Calculated properties

In2AlGaAs3Sb [Pm] by PBEsol → unit cell volume 214.0 Å³, number of formula units Z 1